Calculated properties

According to PET-OMat-S (machine-learned potential), Mg5PdAl (P4/mmm) has a shear modulus (Hill average) of 25.17 GPa, a Young's modulus (Hill average) of 65.10 GPa, an elastic constant C11 of 88.10 GPa, an elastic constant C12 of 25.41 GPa, an elastic constant C13 of 44.61 GPa and an elastic constant C33 of 66.31 GPa.